Calculated properties

formula & symmetry & theory & reflectance (450 nm) [%] & reflectance (550 nm) [%] & reflectance (633 nm) [%] & reflectance (650 nm) [%] \\
\hline
Fe$_5$AlSi$_4$ & P4/mmm & r²SCAN & 44 & 48 & 45 & 44 \\
Ba$_2$Pt$_4$GaSn$_3$ & P$\bar{4}$m2 & r²SCAN & 43 & 62 & 66 & 66 \\
Li$_3$Ba$_2$CdBi$_4$ & P$\bar{4}$m2 & r2SCAN+rVV10 & 46 & 37 & 33 & 33 \\
Zr$_5$CuZn$_4$ & P4/mmm & r²SCAN & 52 & 55 & 55 & 54 \\
Cu$_{10}$Si$_3$ & P6$_3$/m & r²SCAN & 51 & 64 & 61 & 60 \\
C14 Laves phase Li$_2$Ca & - & r²SCAN & 85 & 90 & 91 & 91 \\
La$_2$Co & C2/m & r2SCAN+rVV10 & 58 & 59 & 57 & 57 \\
Nb$_5$Pd$_4$P$_4$ & I4/m & r²SCAN & 50 & 50 & 52 & 53 \\
La$_4$Bi$_2$AsN$_2$ & C2/m & r2SCAN+rVV10 & 33 & 30 & 27 & 26 \\
ScZr$_2$TiN$_4$ & P2/m & r²SCAN & 14 & 70 & 84 & 85 \\
ScW & P4/nmm & r²SCAN & 51 & 49 & 54 & 55 \\
Sc$_3$TiAs$_4$ & Cmmm & r²SCAN & 42 & 43 & 41 & 41 \\
MgZnAl & P-62m & r²SCAN & 79 & 68 & 77 & 78 \\
Ru2Rh3Pt & Cmcm & r²SCAN & 75 & 77 & 80 & 80 \\
VFeNiRh & Pmmm & r²SCAN & 68 & 69 & 67 & 67 \\
CaCu$_{10}$In & Pmmm & r²SCAN & 60 & 66 & 72 & 73 \\